[r2SCAN+rVV10 with HSE06 band edges] P4mm PbTiO3(210) on I41/amd Mg2NF(001): valence band lineup (PbTiO₃ measured from Mg₂NF) = -0.709 eV, conduction band lineup (PbTiO₃ measured from Mg₂NF) = -1.52 eV
[a dielectric-dependent hybrid + spin-orbit coupling] BaTiO₃/NaNbO₃ heterojunction grown on KTaO₃(001): valence band lineup (BaTiO₃ measured from NaNbO₃) = 0.075 eV, calculated energy gap of BaTiO₃ = 3.197 eV, calculated energy gap of NaNbO₃ = 3.147 eV
[r²SCAN] CsSe₂IO₈ (C2/m): atomic volume = 18.2 Å3/atom
[r2SCAN+rVV10] CsKAuSb (P2₁/m): first-neighbor distance r(Au–Sb) = 2.65 Å, first-neighbor distance r(K–Au) = 3.60 Å, first-neighbor distance r(Cs–Au) = 3.65 Å
[r2SCAN+rVV10] ordered Zr₀.₅Hf₀.₅SeTe (P2/m), +3% axial strain in the [100] direction: a = 6.789 Å, lattice constant b = 3.864 Å, c-axis lattice parameter = 6.679 Å, calculated density = 6.486 g/cc, mean nearest-neighbour distance = 2.745 Å, d_min(Zr–first shell) = 2.701 Å
[PBEsol] CsKLi2O2 (Cm), on the lattice of CsKIn2O2 (remark: without LO-TO splitting): highest phonon wavenumber at q = 0 (without LO–TO splitting) = 564 cm⁻¹
[r²SCAN] Rb₃Y₂(BO₃)₃ (Pna2₁): mean Rb Bader volume = 24.8 Å3, mean Y Bader volume = 12.5 Å3, mean B Bader volume = 1.6 Å3, mean O Bader volume = 16.7 Å3
[r²SCAN] BaClBr (R3̄m): lowest optical-branch frequency at the BZ center (negative for an imaginary mode) = 46.83 cm⁻¹
[r²SCAN] Pt2NiCu5 (R3m), (11-20) surface, 6.6 Å film: electronic density of states near the Fermi level (within about 0.2 eV) = 0.513 states/eV per atom, maximum local spin moment = 1.156 μ_B
[r²SCAN] LiInRh4O8 (F-43m): Vzz at the Li nucleus = 0.00 ×10²¹ V/m², Vzz at the In nucleus = 0.00 ×10²¹ V/m², Vzz at the Rh nucleus = -2.14 ×10²¹ V/m², EFG asymmetry parameter η at the Rh site = 0.00
[r²SCAN] RbNpN₂ (C2/m): N NQCC (absolute value) = 0.365 MHz, highest NQR transition frequency for N = 0.328 MHz
[r2SCAN+rVV10] C₁₁H₁₃BrO (P2₁): m*_DOS (electrons) = 4.3 mₑ, effective density of states for electrons at T = 300 K = 2.2e+20 per cm³, ΔE to next CB = 0.05 eV, mh* = 4.3 mₑ, valence-band density-of-states effective mass = 7.6 mₑ, 300 K effective density of valence-band states NV = 5.2e+20 per cm³